Calculated properties

Within r²SCAN+SOC, intermetallic Co2CrGa (No. 225) is found to have a mL(Co) with spins along the a direction of 0.014 μB.
intermetallic Fe5Ga (No. 12) (uniaxially strained by +2.4% along [010]) was studied in PET-OMat-S (machine-learned potential), where its volume equals 12.0 Å³ per atom.
Bi2Ir3SSe (No. 160) was studied in r2SCAN meta-GGA, where its bulk elastic modulus equals 99 GPa.
Pt5ZnP (P4/mmm) was studied in r2SCAN meta-GGA, where its mean Bader effective charge QB of Pt equals -0.23 e, its mean Bader effective charge QB of Zn equals 0.84 e and its mean Bader effective charge QB of P equals 0.33 e.